Calculated properties

HfGe3O8 (Pmmm) was studied in SevenNet-0 (machine-learned potential), where its volume of the unit cell (12 atoms) equals 126.4 Å³. the lanthanum silicide LaSi2 (P4_132) was studied in PBE+D3(BJ), where its unit cell volume equals 257.3 Å³ and its number of formula units Z equals 4. Ag3AsS4 (Pmn2_1) was studied in PET-OMat-S+D3(BJ) (machine-learned potential), where its unit cell volume (Z = 2) equals 346.5 Å³. Within DFT (PBE), YVSi2 (Pmc21) is found to have a conventional cell volume (Z = 2) of 139.5 Å³ and a volume per atom of 17.44 Å³. the calcium strontium zirconium oxide CaSrZr2O6 (P4/mmm) was studied in SevenNet-l3i5 (machine-learned potential), where its unit cell volume (10 atoms) equals 146.1 Å³ and its volume per atom equals 14.61 Å³. FrSb(PO4)2 (P-3) was studied in DFT (r2SCAN), where its unit cell volume equals 193.9 Å³, its number of atoms in the cell equals 12 and its volume per atom equals 16.16 Å³. Within PET-MAD-S 1.6 (machine-learned potential), the barium silver gallium germanide BaAgGaGe2 (I-4m2) is found to have a unit cell volume (10 atoms) of 227.8 Å³. Within DFT (r2SCAN), CsAu(IO3)4 (C2) is found to have a volume of the conventional unit cell (Z = 2) of 633.6 Å³ and a volume per atom of 17.60 Å³. Within DFT (LDA), Rb (I4/mmm) is found to have a unit-cell volume of 154.9 Å³ and a number of atoms in the cell of 2. Within r2SCAN+rVV10, Tl2BaTe4 (I422) is found to have a cell volume V (Z = 2) of 527.1 Å³. Within r2SCAN+U, the cesium chromium osmium oxide CsCr2OsO6 (Cmcm) is found to have a unit cell volume (40 atoms) of 657.6 Å³. Within SevenNet-l3i5 (machine-learned potential), Nb4B2SnP (P-6m2) is found to have a cell volume V (8 atoms) of 122.4 Å³ and a volume per atom of 15.30 Å³. the potassium terbium tin chloride KTbSnCl6 (P-31c) was studied in r2SCAN+rVV10, where its volume of the unit cell equals 565.0 Å³ and its number of atoms in the cell equals 18. the titanium oxide TiO (P-6m2) was studied in hybrid DFT (HSE06), where its conventional cell volume (2 atoms) equals 18.90 Å³. B1 NaF was studied in PET-MAD-S 1.6 (machine-learned potential), where its volume of the conventional unit cell (8 atoms) equals 97.16 Å³ and its volume per atom equals 12.15 Å³. Within PET-MAD-S 1.6+D3(BJ) (machine-learned potential), CsK2I3 (P-3m1) is found to have a unit cell volume of 281.7 Å³ and a number of atoms in the cell of 6. Within r2SCAN+rVV10, GdCd7Zn8SbTe7Se8 (R3m) is found to have a unit-cell volume (hexagonal axes) of 2744 Å³, a number of formula units Z of 3 and a volume per atom of 28.58 Å³. Within rev-vdW-DF2, AlB3As4 (Pmm2) is found to have a unit-cell volume of 316.4 Å³, a number of formula units Z of 2 and a volume per atom of 19.78 Å³. Within DFT (r2SCAN), the manganese nitride MnN (I4/mmm) is found to have a cell volume V of 36.70 Å³ and a number of atoms in the cell of 4. the titanium tantalum silicide TiTaSi4 (F222) was studied in DFT (PBEsol), where its cell volume equals 337.6 Å³ and its number of formula units Z equals 4. Within DFT (PBEsol), FeNiPt8 (P2/m) is found to have a unit cell volume (10 atoms) of 143.6 Å³. CaHf2O5 (P21/c) was studied in hybrid DFT (HSE06), where its unit cell volume (32 atoms) equals 354.2 Å³ and its volume per atom equals 11.07 Å³. Within r2SCAN+U, MnInO2(BO3) (Pnna) is found to have a unit cell volume (Z = 4) of 321.6 Å³. Y4W2Zn3C3 (C2/c) was studied in DFT (r2SCAN), where its volume of the conventional unit cell (48 atoms) equals 831.8 Å³.